Simulation summary

| compound | symmetry | case | functional | remark | result |
|---|---|---|---|---|---|
| C<sub>8</sub>H<sub>15</sub>ClN<sub>4</sub>O<sub>3</sub> | P-1, No. 2 | - | r²SCAN+rVV10 shifted to the HSE06 gap | - | direct optical absorption onset E<sub>onset</sub> at 1 μm⁻¹ 3.35 eV; calculated blueshift of the absorption onset from the bandgap 0.08 eV; direct optical absorption onset E<sub>onset</sub> at 10 μm⁻¹ 3.35 eV; direct contribution to the absorption coefficient at 589 nm 0.00 per μm; photovoltaic efficiency limit of a 0.5 μm film from direct optical transitions 1.9 % |
| Rb<sub>2</sub>Li<sub>2</sub>TiSe<sub>4</sub> | P4<sub>2</sub>/mcm, No. 132 | - | r²SCAN+rVV10 | - | Se-site V<sub>zz</sub> 2.08 ×10²¹ V/m²; Se-site field-gradient asymmetry parameter 0.60 |
| PrTeF | P4/nmm, No. 129 | - | SevenNet-l3i5 (machine-learned potential) | - | average volume per atom 23.1 Å^3/atom |
| Sc4CoCu2Zn | R-3m | - | r2SCAN | - | Co magnetic moment 1.31 μB; Zn magnetic moment 0.04 μB |
| Cr2Ge2O7 | C2/m | - | r²SCAN+U shifted to the HSE06 gap | - | direct optical absorption onset E<sub>onset</sub> at 1 μm⁻¹ 4.42 eV; calculated blueshift of the absorption onset from the bandgap 0.16 eV; direct optical absorption onset E<sub>onset</sub> at 10 μm⁻¹ 4.54 eV; direct contribution to the absorption coefficient at 589 nm 0.00 per μm; photovoltaic efficiency limit of a 0.5 μm film from direct optical transitions 0.0 % |
| BiIrTe | P213 | electrons | r²SCAN + spin-orbit coupling | The undoped crystal's own electrons and holes change the coefficient by 10 μV/K or more up to 10¹⁸ per cm³ at 600 K and up to 10¹⁹ at 900 K, and the second set's often at heavier doping and lower temperature too. Those values hang on the gap, and on giving electrons and holes the same relaxation time. r2SCAN usually makes a gap too narrow. HSE06 gives these bands a gap of 0.86 eV | thermopower at 300 K for a doping level of 1e+18 cm⁻³ -514 μV/K; thermopower at 300 K for a doping level of 1e+19 cm⁻³ -323 μV/K; thermopower at 300 K for a doping level of 1e+20 cm⁻³ -172 μV/K; thermopower at 300 K for a doping level of 1e+21 cm⁻³ -75 μV/K |
| film of NdBO<sub>3</sub>(100) (Pnma) on CaCO<sub>3</sub>(10-14) (R-3c) | - | - | r²SCAN+rVV10 | - | work of separation per unit area 1.30 J m⁻²; smallest cross-interface atomic separation 2.29 Å; interface dipole (ID) 0.17 eV |
| ZrSe<sub>2</sub> | R-3m, No. 166 | 2D sheet, number of layers: 2 | rVV10 | - | cleavage energy E<sub>cl</sub> 0.37 J m⁻² |
| Sr<sub>3</sub>Al<sub>3</sub>TaSi<sub>2</sub>O<sub>14</sub> | P321, No. 150 | - | GW (G0W0@r²SCAN) | - | calculated band gap E<sub>g</sub> 7.53 eV |
| Ca<sub>5</sub>Zr<sub>3</sub>F<sub>22</sub> | P2<sub>1</sub>2<sub>1</sub>2, No. 18 | - | r2SCAN | - | root-mean-square displacement of Ca along one axis at 298 K 0.091 Å; root-mean-square displacement of Zr along one axis at 298 K 0.067 Å; root-mean-square displacement of F along one axis at 298 K 0.107 Å |
| C<sub>30</sub>H<sub>30</sub>Dy<sub>2</sub>N<sub>2</sub>O<sub>16</sub> | P-1, No. 2 | - | r²SCAN+rVV10 | 4f levels left out | E_above_hull 147 meV per atom; mass density 2.13 g/cc |
| La<sub>2</sub>Pt<sub>5</sub>Si<sub>2</sub> | P4/mmm, No. 123 | - | r2SCAN | - | average volume per atom 18.7 Å^3/atom |
| Y<sub>2</sub>SiC<sub>2</sub>N<sub>6</sub> | C2/m, No. 12 | - | PET-OMat-S (machine-learned potential) | - | average volume per atom 13.6 Å^3/atom |
| Ba<sub>4</sub>Ag<sub>3</sub>Ga | Pmm2, No. 25 | - | r2SCAN | - | number of 5p electrons per barium atom in filled states 6.0; mean energy of the filled barium 5p states measured from the Fermi level -14.40 eV; number of 4d electrons per silver atom in filled states 9.9; mean energy of the filled silver 4d states measured from the Fermi level -4.97 eV; number of 4s electrons per gallium atom in filled states 1.7; mean energy of the filled gallium 4s states measured from the Fermi level -5.74 eV |
| cubic Zn<sub>2</sub>Ti<sub>3</sub>O<sub>8</sub> | - | vanadium at the Zn position | r²SCAN with HSE06 band edges | further charges may be stable | PL FWHM (300 K, hole capture, initial charge +2) 0.75 eV |
| Xe | P6<sub>3</sub>/mmc, No. 194 | - | HSE06+BSE | - | optical transition energy (median) 8.268 eV |
| TiPd<sub>2</sub>Au<sub>6</sub> | C2/m, No. 12 | - | r2SCAN | - | unsigned quadrupole coupling constant (QCC) of Pd 71.9 MHz; highest Pd NQR frequency 21.6 MHz |
| Hf<sub>4</sub>RhAu | P4/mmm, No. 123 | - | r2SCAN | - | number of 5d electrons per hafnium atom in filled states 3.0; mean energy of the filled hafnium 5d states measured from the Fermi level -1.89 eV; number of 4d electrons per rhodium atom in filled states 8.3; mean energy of the filled rhodium 4d states measured from the Fermi level -3.17 eV; number of 5d electrons per gold atom in filled states 9.5; mean energy of the filled gold 5d states measured from the Fermi level -5.31 eV |
| L10 AuCu | P4/mmm, No. 123 | - | r2SCAN | - | lowest zone-center optical phonon frequency (negative if imaginary) 135.7 cm^-1 |
| KC<sub>4</sub>O<sub>3</sub>SF<sub>9</sub> | P-1, No. 2 | - | HSE06 | - | calculated band gap E<sub>g</sub> 7.59 eV |
| BiTiBaNaO6 | F-43m | biaxially strained by +1% in the (001) plane, cell otherwise fixed | r2SCAN | doubtful | hole conductivity effective mass (directional harmonic mean) 1.357 m_e |
| Cu<sub>3</sub>FeCmTi<sub>3</sub>O<sub>12</sub> | R-3, No. 148 | - | r²SCAN+U | - | magnitude of m<sub>s</sub>(Cu) with SOC 0.64 μB; magnitude of m<sub>s</sub>(Fe) with SOC 3.99 μB; size of the spin moment μ<sub>S</sub> per curium atom with spin-orbit interaction included 6.42 μB; net spin magnetisation including spin-orbit coupling 8.83 μB per formula unit |
| TiMoAl<sub>2</sub> | P4/mmm, No. 123 | - | r2SCAN | - | unsigned quadrupole coupling constant (QCC) of Mo 1.10 MHz; highest Mo NQR frequency 0.330 MHz; Al-site V<sub>zz</sub> -2.37 ×10²¹ V/m²; Al-site field-gradient asymmetry parameter 0.03; unsigned quadrupole coupling constant (QCC) of Al 8.42 MHz; highest Al NQR frequency 2.53 MHz |
| ZnSeO4·H2O | C2/c | at 300 K | r2SCAN | - | frequency at 50% cumulative lattice thermal conductivity 55 cm^-1 |